Calculated properties

Crystal; Space group; Functional; Remark; Result
CaClI; C2/m; r²SCAN+D3(BJ); -; "cell volume V (Z = 4) 412.3 Å³; volume per atom 34.36 Å³"
Ca6Mg5Al; Immm; PBEsol; -; "cell volume 699.1 Å³; number of atoms in the cell 24; volume per atom 29.13 Å³"
monoclinic Cu2GeS3; -; MACE-MPA-0 (machine-learned potential); -; "cell volume V 447.8 Å³; number of formula units Z 4"
BaThO3; Pnma; r2SCAN; -; "cell volume (Z = 4) 365.6 Å³; volume per atom 18.28 Å³"
In2SeS; P2/m; PET-OMAD-S (machine-learned potential); doubtful: it relaxed to a cell whose proportions differ from the given one's by over 8%; "volume of the unit cell 194.8 Å³; number of formula units Z 2"
Ni4Ru5Cu; P4/mmm; r2SCAN; -; "unit-cell volume 121.8 Å³; number of formula units Z 1"
CeY3Rh4P4; C2; r2SCAN; -; conventional cell volume (Z = 2) 447.3 Å³
MgCdHg2S4; Pm; SOGGA11; -; "volume of the conventional unit cell 218.6 Å³; number of formula units Z 1"
Hf3AgTe; Cmcm; r²SCAN+rVV10; -; conventional cell volume (20 atoms) 432.0 Å³
NbBr3F6; C2; r²SCAN+rVV10; -; "volume of the conventional unit cell 398.8 Å³; number of formula units Z 2; volume per atom 19.94 Å³"
GaAlAsSb; P3m1; r²SCAN+D4; -; "cell volume V 307.1 Å³; number of formula units Z 3; volume per atom 25.60 Å³"
Sc2SiO5; I41/amd; PET-MAD-S 1.6 (machine-learned potential); -; "unit cell volume 397.0 Å³; number of atoms in the cell 32"